At the r²SCAN level, Zr4Bi2Sb (I-42d, #122) shows a mean Bader charge (Zr) of 1.11 e, a mean Bader charge (Bi) of -1.43 e and a mean Bader charge (Sb) of -1.59 e.

According to r2SCAN+rVV10 with HSE06 band edges, Si on Al's site in CuZn2AlTe4 (I-42m) (in the growth that favours it most) has a formation energy with Fermi level in mid gap of 1.04 eV.